Computed values

| Formula | Symmetry | Theory | Result |
|---|---|---|---|
| tetragonal Al$_2$TeS$_2$ | I4$_1$md, #109 | r2SCAN+rVV10 | ρ 3.24 g/cc; energy relative to the most stable decomposition products -7 meV per atom; cohesive energy (E$_{coh}$) 4.24 eV atom⁻¹ |
| monoclinic BaMg$_2$Ga$_2$N$_4$ | Cm, #8 | r2SCAN | ρ 5.27 g/cc; energy relative to the most stable decomposition products -21 meV per atom; cohesive energy (E$_{coh}$) 4.16 eV atom⁻¹ |
| tetragonal Ti$_2$ReC | I4mm, #107 | r2SCAN | ρ 9.20 g/cc; cohesive energy (E$_{coh}$) 6.69 eV atom⁻¹; DOS at the Fermi level 0.82 per eV per atom |
| rhombohedral Cr$_4$ZnSb$_4$Te | R3m, #160 | r2SCAN | ρ 6.54 g/cc; energy relative to the most stable decomposition products 35 meV per atom; cohesive energy (E$_{coh}$) 2.98 eV atom⁻¹; DOS at the Fermi level 0.29 per eV per atom |